DFT results

| Formula | Symmetry | Case | Functional | Result |
|---|---|---|---|---|
| O8 Ti3 V1 | Immm | - | r2SCAN | maximum distance from O to its first-shell neighbors 1.983 Å |
| C18H10Cl2O2S2 | P-1 | -1.5% uniaxial strain along [100] | HSE06+D3 | maximum distance from O to its first-shell neighbors 1.224 Å; mean transverse strain ε_trans 0.521 % |